Calculated properties

La4IrSi3 (lanthanum iridium silicide) (#25); r2SCAN; states at the Fermi level per eV per atom of its element (La 5d) 0.73; states at the Fermi level per eV per atom of its element (La 4f) 0.094; states at the Fermi level per eV per atom of its element (Ir 5d) 0.45; states at the Fermi level per eV per atom of its element (Si 3p) 0.34
HoMo6S8 (holmium molybdenum sulfide) (#148); r2SCAN; states at the Fermi level per eV per atom of its element (Ho 5d) 0.13; states at the Fermi level per eV per atom of its element (Mo 4d) 0.64; states at the Fermi level per eV per atom of its element (S 3p) 0.17
Zr3Cu (P4/mmm); r2SCAN; states at the Fermi level per eV per atom of its element (Zr 4d) 0.72; states at the Fermi level per eV per atom of its element (Cu 3d) 0.089
Ca2IrPd3Sb4 (P-4m2); r2SCAN; states at the Fermi level per eV per atom of its element (Ca 3d) 0.39; states at the Fermi level per eV per atom of its element (Ir 5d) 1.26; states at the Fermi level per eV per atom of its element (Pd 4d) 0.29; states at the Fermi level per eV per atom of its element (Sb 5s) 0.065; states at the Fermi level per eV per atom of its element (Sb 5p) 0.50
Hf2TaTe6 (hafnium tantalum telluride) (#12); r2SCAN+rVV10; states at the Fermi level per eV per atom of its element (Hf 5d) 0.50; states at the Fermi level per eV per atom of its element (Ta 5d) 1.18; states at the Fermi level per eV per atom of its element (Te 5s) 0.006; states at the Fermi level per eV per atom of its element (Te 5p) 0.18
Y2ScCSb (P4/mmm); r2SCAN; states at the Fermi level per eV per atom of its element (Y 4d) 0.79; states at the Fermi level per eV per atom of its element (Sc 3d) 1.18; states at the Fermi level per eV per atom of its element (C 2p) 0.12; states at the Fermi level per eV per atom of its element (Sb 5s) 0.022; states at the Fermi level per eV per atom of its element (Sb 5p) 0.094
Pd7AgSe2 (I4/mmm); r2SCAN; states at the Fermi level per eV per atom of its element (Pd 4d) 0.60; states at the Fermi level per eV per atom of its element (Ag 4d) 0.10; states at the Fermi level per eV per atom of its element (Se 4p) 0.75
MnPtRhO6 (manganese platinum rhodium oxide) (#163); r2SCAN; states at the Fermi level per eV per atom of its element (Mn 3d) 0.13; states at the Fermi level per eV per atom of its element (Pt 5d) 0.35; states at the Fermi level per eV per atom of its element (Rh 4d) 1.10; states at the Fermi level per eV per atom of its element (O 2p) 0.26
Sr10As4O3 (#139); r2SCAN+rVV10; states at the Fermi level per eV per atom of its element (Sr 4d) 0.52; states at the Fermi level per eV per atom of its element (As 4s) 0.038; states at the Fermi level per eV per atom of its element (As 4p) 0.056; states at the Fermi level per eV per atom of its element (O 2p) 0.007
Cr-Pd-Au compound CrPd3Au12 (#123); r2SCAN; states at the Fermi level per eV per atom of its element (Cr 3d) 0.40; states at the Fermi level per eV per atom of its element (Pd 4d) 0.23; states at the Fermi level per eV per atom of its element (Au 5d) 0.14
NaAgCl5 (sodium silver chloride) (#15); r2SCAN+rVV10; states at the Fermi level per eV per atom of its element (Ag 4d) 0.21; states at the Fermi level per eV per atom of its element (Cl 3p) 0.088
TiFePd14 (P4/mmm); r2SCAN; states at the Fermi level per eV per atom of its element (Ti 3d) 0.39; states at the Fermi level per eV per atom of its element (Fe 3d) 0.57; states at the Fermi level per eV per atom of its element (Pd 4d) 0.78
Ta-Ni-Ga compound Ta2Ni3Ga (#194); r2SCAN; states at the Fermi level per eV per atom of its element (Ta 5d) 1.28; states at the Fermi level per eV per atom of its element (Ni 3d) 0.81; states at the Fermi level per eV per atom of its element (Ga 4s) 0.032; states at the Fermi level per eV per atom of its element (Ga 4p) 0.39
Mg-Ag compound MgAg4 (#71); r2SCAN; states at the Fermi level per eV per atom of its element (Ag 4d) 0.034
Sr11CaSb9 (strontium calcium antimonide) (#45); r2SCAN+rVV10; states at the Fermi level per eV per atom of its element (Sr 4d) 0.13; states at the Fermi level per eV per atom of its element (Ca 3d) 0.20; states at the Fermi level per eV per atom of its element (Sb 5s) 0.010; states at the Fermi level per eV per atom of its element (Sb 5p) 0.58
Pd-Zn compound Pd4Zn3 (#148); r2SCAN; states at the Fermi level per eV per atom of its element (Pd 4d) 0.28; states at the Fermi level per eV per atom of its element (Zn 3d) 0.006
Ca2PtGa7 (P-4m2); r2SCAN; states at the Fermi level per eV per atom of its element (Ca 3d) 0.23; states at the Fermi level per eV per atom of its element (Pt 5d) 0.28; states at the Fermi level per eV per atom of its element (Ga 4s) 0.050; states at the Fermi level per eV per atom of its element (Ga 4p) 0.23
Mg-Al compound Mg7Al (#187); r2SCAN; states at the Fermi level per eV per atom of its element (Al 3p) 0.49
CaPt2InSn (P21/m); r2SCAN; states at the Fermi level per eV per atom of its element (Ca 3d) 0.32; states at the Fermi level per eV per atom of its element (Pt 5d) 0.24; states at the Fermi level per eV per atom of its element (In 5s) 0.054; states at the Fermi level per eV per atom of its element (In 5p) 0.52; states at the Fermi level per eV per atom of its element (Sn 5s) 0.079; states at the Fermi level per eV per atom of its element (Sn 5p) 0.43
LaCoIrP2 (lanthanum cobalt iridium phosphide) (#119); r2SCAN; states at the Fermi level per eV per atom of its element (La 5d) 0.59; states at the Fermi level per eV per atom of its element (La 4f) 0.099; states at the Fermi level per eV per atom of its element (Co 3d) 0.76; states at the Fermi level per eV per atom of its element (Ir 5d) 0.50; states at the Fermi level per eV per atom of its element (P 3p) 0.30
Ta-Pd-Zn compound TaPd12Zn3 (#123); r2SCAN; states at the Fermi level per eV per atom of its element (Ta 5d) 0.64; states at the Fermi level per eV per atom of its element (Pd 4d) 0.81; states at the Fermi level per eV per atom of its element (Zn 3d) 0.018
Ac-Rh-Al compound AcRh2Al5 (#71); r2SCAN; states at the Fermi level per eV per atom of its element (Ac 6d) 0.47; states at the Fermi level per eV per atom of its element (Ac 5f) 0.11; states at the Fermi level per eV per atom of its element (Rh 4d) 0.38; states at the Fermi level per eV per atom of its element (Al 3p) 0.29
SrRhCuSb2 (strontium rhodium copper antimonide) (#129); r2SCAN; states at the Fermi level per eV per atom of its element (Sr 4d) 0.22; states at the Fermi level per eV per atom of its element (Rh 4d) 0.63; states at the Fermi level per eV per atom of its element (Cu 3d) 0.11; states at the Fermi level per eV per atom of its element (Sb 5s) 0.073; states at the Fermi level per eV per atom of its element (Sb 5p) 0.41
Co3FeS8 (cobalt iron sulfide) (#148); r2SCAN; states at the Fermi level per eV per atom of its element (Co 3d) 0.54; states at the Fermi level per eV per atom of its element (Fe 3d) 0.35; states at the Fermi level per eV per atom of its element (S 3p) 0.18